Computed values

r2SCAN predicts that MnPd$_{8}$Al$_{2}$ (No. 12) has a conventional cell volume of 322.7 Å³, a number of atoms in the cell of 22 and a volume per atom of 14.67 Å³.
r2SCAN+rVV10 predicts that chalcopyrite InAlAs$_{2}$ (No. 122) has a conventional cell volume of 402.9 Å³ and a number of atoms in the cell of 16.
PBE gives La$_{2}$YAl$_{3}$O$_{9}$ (No. 65) a conventional cell volume (30 atoms) of 323.7 Å³.
rVV10 gives Zr$_{2}$TiTe$_{6}$ (No. 12) a conventional cell volume (Z = 2) of 545.2 Å³.
r2SCAN predicts that Mg2HgO3 (C2/c) has a conventional cell volume (Z = 4) of 268.5 Å³.
LDA gives RbLaSe$_{2}$ (No. 166) a conventional cell volume (hexagonal axes) of 381.8 Å³ and a number of formula units Z of 3.
r2SCAN+rVV10 predicts that MnP-type iron monosulfide (No. 62) has a conventional cell volume (Z = 4) of 115.7 Å³.
GFN1-xTB (tight binding) predicts that GaAl$_{2}$P$_{3}$ (No. 8) has a conventional cell volume (24 atoms) of 522.1 Å³.
r2SCAN predicts that KPb2 (P63/mmc) has a conventional cell volume of 422.9 Å³ and a number of atoms in the cell of 12.
AM05 predicts that Cs$_{2}$SiCl$_{6}$ (No. 225) has a conventional cell volume (36 atoms) of 1135 Å³.
r2SCAN gives LaEuY$_{3}$N$_{5}$ (No. 160) a conventional cell volume (hexagonal axes) of 470.4 Å³ and a number of formula units Z of 3.
PBEsol predicts that delta-AuSn has a conventional cell volume (4 atoms) of 90.10 Å³.
PET-OMAD-S (machine-learned potential) predicts that Nb$_{3}$In (No. 223) has a conventional cell volume (Z = 2) of 145.8 Å³.
r2SCAN predicts that TiV$_{8}$W$_{3}$ (No. 156) has a conventional cell volume (Z = 1) of 170.2 Å³.
AM05 predicts that CaIn2GeCl6 (R3) has a conventional cell volume (hexagonal axes, 30 atoms) of 879.9 Å³ and a volume per atom of 29.33 Å³.
r2SCAN predicts that Y$_{2}$Zn$_{2}$O$_{5}$ (No. 43) has a conventional cell volume (Z = 16) of 1917 Å³.
HSE06 predicts that LaNi$_{2}$S$_{4}$ (No. 88) has a conventional cell volume (Z = 4) of 543.6 Å³ and a volume per atom of 19.41 Å³.
r2SCAN predicts that Rh$_{8}$B (No. 225) has a conventional cell volume (36 atoms) of 475.2 Å³.
optB88-vdW predicts that Ca$_{2}$CdSnH$_{8}$ (No. 99) has a conventional cell volume of 157.1 Å³, a number of atoms in the cell of 12 and a volume per atom of 13.09 Å³.
SOGGA gives ilmenite-type magnesium metasilicate a conventional cell volume (hexagonal axes) of 264.1 Å³ and a number of atoms in the cell of 30.
r2SCAN gives PbSn$_{4}$SeTe$_{4}$ (No. 139) a conventional cell volume (Z = 2) of 635.4 Å³.
r2SCAN gives ScTiP$_{2}$ (No. 166) a conventional cell volume (hexagonal axes) of 203.5 Å³ and a number of atoms in the cell of 12.
r2SCAN gives AlGe$_{2}$N$_{3}$ (No. 29) a conventional cell volume (Z = 8) of 605.8 Å³ and a volume per atom of 12.62 Å³.
r2SCAN gives HfNi$_{6}$As (No. 123) a conventional cell volume of 94.90 Å³, a number of formula units Z of 1 and a volume per atom of 11.86 Å³.
r2SCAN+rVV10 gives Sr2PbTe3 (Immm) a conventional cell volume (Z = 2) of 434.6 Å³ and a volume per atom of 36.22 Å³.
PBEsol predicts that Ni4AgAuSn8 (C2/m) has a conventional cell volume (28 atoms) of 544.3 Å³.
r2SCAN gives yttrium nickel borocarbide (No. 139) a conventional cell volume (Z = 2) of 128.9 Å³.
rev-vdW-DF2 predicts that BaCu2As2 (P4/mmm) has a conventional cell volume (5 atoms) of 107.7 Å³.
optB88-vdW predicts that ScCuOTe (No. 25) has a conventional cell volume (Z = 1) of 73.69 Å³ and a volume per atom of 18.42 Å³.
r2SCAN predicts that Ba$_{3}$Pb$_{5}$Si$_{4}$O$_{16}$ (No. 6) has a conventional cell volume of 449.2 Å³ and a number of formula units Z of 1.
PBEsol gives CdTiN$_{2}$ (No. 156) a conventional cell volume (Z = 1) of 47.49 Å³.
PBEsol gives Nb$_{4}$Pt (No. 69) a conventional cell volume of 339.0 Å³, a number of formula units Z of 4 and a volume per atom of 16.95 Å³.